Calculated properties

MgCd [Pm-3m]
functional: r2SCAN meta-GGA
unit cell volume (2 atoms): 41.90 Å³

CdZn4Te5 [Cm]
functional: DFT (PBEsol)
unit cell volume: 581.0 Å³
number of formula units Z: 2
volume per atom: 29.05 Å³

SnSiGe2 [P3m1]
functional: DFT (PBEsol)
unit cell volume: 296.5 Å³
number of formula units Z: 3

NiPd3Se [P21]
functional: r2SCAN meta-GGA
unit cell volume: 148.4 Å³
number of atoms in the cell: 10

ScAlN2 [P3m1]
functional: PET-MAD-S 1.6 (machine-learned potential)
unit cell volume: 49.52 Å³
number of formula units Z: 1
volume per atom: 12.38 Å³

B8As3PSb4 [I-4m2]
functional: DFT (PBEsol)
unit cell volume: 492.0 Å³
number of atoms in the cell: 32
volume per atom: 15.37 Å³

LiFeRh4Al6 [P4/mmm]
functional: DFT (PBEsol)
unit cell volume: 154.0 Å³
number of atoms in the cell: 12

BiSnSiPS6 [R3]
functional: r2SCAN meta-GGA
unit cell volume (hexagonal axes, 30 atoms): 789.6 Å³
volume per atom: 26.32 Å³

MgZnTh2N4 [Pmc21]
functional: DFT-LDA
unit cell volume (16 atoms): 211.5 Å³

AuInSn [P42/mmc]
functional: r2SCAN meta-GGA
unit cell volume (6 atoms): 146.8 Å³
volume per atom: 24.46 Å³

rutile SnO2 [P42/mnm]
functional: revPBE+D3(BJ)
unit cell volume (6 atoms): 76.51 Å³

SrOs2P2 [I4/mmm]
functional: r2SCAN meta-GGA
unit cell volume (Z = 2): 186.9 Å³

Fr2Ag3Au3S4 [P-1]
functional: BEEF-vdW
unit cell volume: 415.3 Å³
number of atoms in the cell: 12

GdIr4Ge2 [P42/mnm]
functional: PBE+U
unit cell volume: 236.6 Å³
number of formula units Z: 2

Mo4S6TeSe [Pm]
functional: GFN1-xTB (tight binding)
remark: doubtful: it relaxed to a cell whose proportions differ from the given one's by over 8%
unit cell volume: 219.0 Å³
number of atoms in the cell: 12

RbNdTi2O6 [P4/mmm]
functional: r2SCAN meta-GGA
unit cell volume (10 atoms): 154.5 Å³

GaBNP [Pmc21]
functional: PET-MAD-S 1.6+D3(BJ) (machine-learned potential)
unit cell volume (8 atoms): 93.25 Å³

Ge3C [P-4m2]
functional: GFN1-xTB (tight binding)
unit cell volume (Z = 1): 73.11 Å³

LiTiAl6 [P4/mmm]
functional: r2SCAN meta-GGA
unit cell volume: 125.4 Å³
number of atoms in the cell: 8

ThNiSi [P63/mmc]
functional: r2SCAN meta-GGA
unit cell volume (Z = 2): 116.8 Å³

Mn5PtAs2 [P4/nmm]
functional: r2SCAN+rVV10
unit cell volume (16 atoms): 248.6 Å³

Fe2Se3S [Pm]
functional: r2SCAN+rVV10
unit cell volume: 93.30 Å³
number of formula units Z: 1

CaZn [Pnma]
functional: HISS
unit cell volume: 221.8 Å³
number of formula units Z: 4

ScMo2In4 [I4/mmm]
functional: MACE-MPA-0 (machine-learned potential)
unit cell volume: 283.7 Å³
number of formula units Z: 2
volume per atom: 20.27 Å³